Computed values

| formula | space group | system | method | remark | result |
|---|---|---|---|---|---|
| Sr2Pd4GeBi3 | P-4m2 | - | r²SCAN | - | 4d-projected local density of states at the Fermi level per eV per strontium atom 0.42; 4d-projected local density of states at the Fermi level per eV per palladium atom 0.34; 4s-projected local density of states at the Fermi level per eV per germanium atom 0.12; 4p-projected local density of states at the Fermi level per eV per germanium atom 0.52; 6s-projected local density of states at the Fermi level per eV per bismuth atom 0.048; 6p-projected local density of states at the Fermi level per eV per bismuth atom 0.61 |
| WN2 | P-6m2 | (0001) surface | r²SCAN | - | work function 6.72 eV |
| Zr2Ir2SbAs | Pm | - | r²SCAN | - | nearest-neighbour bond length d(Zr–Ir) 2.63 angstrom; nearest-neighbour bond length d(Ir–As) 2.64 angstrom; nearest-neighbour bond length d(Ir–Sb) 2.70 angstrom |
| Sr4Ru6O18Cl | I23 | - | r²SCAN | - | mean Bader charge on strontium atoms 1.68 e; mean Bader charge on ruthenium atoms 2.07 e; mean Bader charge on chlorine atoms -0.80 e; mean Bader charge on oxygen atoms -1.02 e |
| Zr3Pb3C4Ge2 | Pmm2 | - | HSE | - | calculated band gap Eg 0.00 eV |
| Ba-Rh-Ga compound BaRh6Ga12 | R-3m | - | r²SCAN | - | reflectivity at 450 nm 49 %; reflectivity at 550 nm 49 %; reflectivity at 633 nm 54 %; reflectivity at 650 nm 55 % |
| calcium palladium oxide CaPdO3 | P63/mmc | - | HSE06+BSE | - | E_opt (first bright exciton) 3.081 eV |
| barium zinc silicide BaZn3Si | P4/nmm | - | HSE | - | E_form -0.14 eV/atom |
| barium silver telluride BaAg2Te2 | Pnma | - | HSE06+D3 | - | volume 28.3 Å^3/atom |
| Ag30Cu4Te3I32 | P2 | (001)-oriented surface | r2SCAN+rVV10 | - | specific surface energy 0.07 J/m^2 |
| CuSi2P3 | Cc | interstitial Cu | r2SCAN with HSE06 band edges | - | (+1/0) level relative to the valence band maximum 0.94 eV; (+1/0) level's depth below the conduction band minimum 0.04 eV |
| yttrium hafnium niobium silicide Y2HfNbSi2 | P-4m2 | - | PBEsol+DMFT | - | maximum long-time d-shell magnetic moment in the paramagnetic phase 0.130 Bohr magnetons; largest unscreened (instantaneous) d-shell local moment 1.742 Bohr magnetons; quasiparticle mass renormalization 1.032 |
| cesium potassium neptunium fluoride Cs3K2NpF9 | P-3m1 | Mössbauer signal from 237Np nuclei | r²SCAN | - | isomeric shift of Np referred to NpAl2 -7 mm/s |
| HoHg(110) (Pm-3m)/Tm2O3(110) (Ia-3) | - | - | r2SCAN+rVV10 with HSE06 band edges | this method failed a lab check: a barrier's change between two metals on one substrate; 4f levels left out | barrier height ΦBn 0.894 eV; barrier height ΦBp 4.75 eV |
| Cu2GaAlTe4 | I-42m | - | r2SCAN+rVV10 and r2SCAN | - | average electronic dielectric constant 10.16 |
| C4H6I2S3 | P21/c | - | r2SCAN+rVV10 | - | nearest-neighbour bond length d(C–H) 1.09 angstrom; nearest-neighbour bond length d(C–S) 1.69 angstrom; nearest-neighbour bond length d(S–I) 2.69 angstrom; NN I–I separation 2.88 angstrom |
| SrW3 | P-3m1 | - | r²SCAN | the magnetic order is undecided | largest atom-resolved magnetic moment 0.12 Bohr magnetons; magnetization 0.00 T; modulus of the electron spin polarization P(EF) 11 % |
| AlGaN2(10-10)/Ni3Ge interface | - | - | r2SCAN with HSE06 band edges | this method failed its lab check | barrier height ΦBn 1.80 eV; barrier height ΦBp 2.39 eV |
| Hf-V-Ga compound HfV2Ga4 | I4/mmm | (101)-oriented surface, film thickness 16.0 Å | HSEsol | doubtful: it includes the strain energy of another functional's geometry | specific surface energy 1.86 J/m^2 |
| BaGa2B2O7 | Cmcm | (100) surface, ending in half a plane of BaO over B | r²SCAN | - | occupied surface-state energy referenced to the valence band top 0.81 eV; directionally averaged tensile surface stress 0.5 N/m |
| PbIBr | P3m1 | - | r2SCAN+rVV10 shifted to the HSE06 gap | - | refractive index for 589 nm light polarised normal to the c axis 2.52; refractive index n in the crystallographic c direction at λ = 589 nm 2.43 |
| delafossite AgScO2 | R-3m | silver–scandium anti-site defect pair, charge: 0 | r²SCAN | - | energy cost of swapping two nearby atoms 5.05 eV |
| orthorhombic yttrium tungstate | Pbcn | electron self-trapping | r²SCAN | - | trapping energy E_trap 0.78 eV; Ec − Et 2.16 eV; lattice distortion energy 1.38 eV |
| Rb2NpI4Cl2 | C2/m | - | r2SCAN+rVV10 shifted to the HSE06 gap | - | refractive index (589 nm, 48° from c) 1.93; index of refraction at 40° to the a-axis for a wavelength of 589 nm 2.08; refractive index n along [010] at λ = 589 nm 2.12 |